First-principles data

We ran MACE-MPA-0 (machine-learned potential) on Zr2PtCo3Si2Ge2 (space group Pmm2) (1 + 1 superlattice) and found that its θ_D from the mean sound velocity is 356.8 K.